Computed values

At the r2SCAN+rVV10 level, Ca7Si2As2 (space group Fd-3m) shows a net magnetic moment of 0.00 μB per formula unit.

At the r2SCAN+rVV10 level, BaTeO3 (space group P21/m) shows a magnetic moment of 0.00 μB/formula unit.